At the PBEsol level, tetragonal Al5In (space group P4/mmm, tetragonal) shows a unit cell volume (6 atoms) of 106.6 Å³ and a volume per atom of 17.77 Å³.

According to r²SCAN+rVV10, CaTlInSb2 (space group R-3m) has a unit cell volume (hexagonal axes, 30 atoms) of 977.1 Å³.